Simulation summary

Calculations on a Ti3AlC(111)/Cr2O3(0001) junction with r2SCAN+rVV10 yield a shortest nearest-neighbor distance across the interface of 2.08 Å and an interface dipole of 1.43 eV.

With r2SCAN+rVV10, we obtain for a TiRe(111)/Ag4SiO4(101) junction a shortest nearest-neighbor distance across the interface of 1.91 Å and an interface dipole of -1.21 eV.